First-principles data

| formula | space group | functional | remark | result |
|---|---|---|---|---|
| GeSi3Te6 | R-3m, #166 | DFT (PBE) | - | unit-cell volume (hexagonal axes) 3290 Å³; number of formula units Z 6 |
| SiC7 | P-43m | WC | - | unit-cell volume (8 atoms) 55.61 Å³; volume per atom 6.951 Å³ |
| Sc2Hg2Cu2TeS5 | P1, #1 | DFT (PBEsol) | - | unit-cell volume 277.3 Å³; number of formula units Z 1; volume per atom 23.11 Å³ |
| NaTl-type GaLi | - | PBE+D3(BJ) | - | unit-cell volume 228.5 Å³; number of atoms in the cell 16; volume per atom 14.28 Å³ |
| Sn8AuCu | C222, #21 | DFT (PBEsol) | - | unit-cell volume (Z = 2) 490.8 Å³ |
| Bi2Sc6SbS3 | C2/m, #12 | DFT (PBEsol) | - | unit-cell volume 501.1 Å³; number of formula units Z 2 |
| Pb2SeTe | R-3m, #166 | DFT (PBEsol) | - | unit-cell volume (hexagonal axes, 12 atoms) 367.7 Å³; volume per atom 30.64 Å³ |
| ZrGaSbO6 | P312, #149 | r2SCAN meta-GGA | - | unit-cell volume 102.3 Å³; number of atoms in the cell 9; volume per atom 11.37 Å³ |
| TlNaSe2S | Cm, #8 | PET-OMAD-S (machine-learned potential) | doubtful: it relaxed to a cell whose proportions differ from the given one's by over 8% | unit-cell volume 263.7 Å³; number of atoms in the cell 10 |
| trippkeite (copper(II) metaarsenite) | - | MS2 | - | unit-cell volume (Z = 4) 422.2 Å³; volume per atom 15.08 Å³ |
| In6Ga2SbAs7 | Amm2, #38 | DFT (PBEsol) | - | unit-cell volume 881.6 Å³; number of atoms in the cell 32 |
| BiK4PO5 | Amm2, #38 | rev-vdW-DF2 | - | unit-cell volume (22 atoms) 471.8 Å³; volume per atom 21.45 Å³ |
| beta-Mg3As2 | P-3m1 | DFT (PBE) | - | unit-cell volume (5 atoms) 108.0 Å³; volume per atom 21.60 Å³ |
| Al3Ru4W | Pmmm, #47 | SevenNet-0 (machine-learned potential) | - | unit-cell volume 112.2 Å³; number of atoms in the cell 8 |
| neodymium tetraboride (NdB4) | P4/mbm, #127 | HSE06+D3 | - | unit-cell volume (Z = 4) 207.4 Å³; volume per atom 10.37 Å³ |
| Sn2CdTe3 | P-3m1, #164 | WC | - | unit-cell volume (6 atoms) 180.5 Å³ |
| potassium dimolybdate (K2Mo2O7) | P-1, #2 | PBE+U | - | unit-cell volume 375.8 Å³; number of formula units Z 2 |
| Al3FeZrY | R3m, #160 | AM05 | - | unit-cell volume (hexagonal axes, Z = 3) 314.5 Å³ |
| InPd6Ge | P4/mmm, #123 | r2SCAN meta-GGA | - | unit-cell volume (Z = 1) 123.1 Å³; volume per atom 15.39 Å³ |
| Cd12GdLa3 | P-6m2, #187 | DFT (PBEsol) | - | unit-cell volume (Z = 1) 390.2 Å³ |
| GaMg2PN4 | Pmn21, #31 | DFT-LDA | - | unit-cell volume 174.0 Å³; number of formula units Z 2 |
| In2Cu3Sr4P5 | P-6m2, #187 | HSE06 hybrid DFT | - | unit-cell volume (Z = 1) 319.8 Å³; volume per atom 22.84 Å³ |
| PtCr | Pmma, #51 | DFT-LDA | not the ground state; doubtful | unit-cell volume 51.09 Å³; number of atoms in the cell 4 |
| Cd4Se3Te | Cm, #8 | Stillinger-Weber (force field) | - | unit-cell volume 466.8 Å³; number of formula units Z 2 |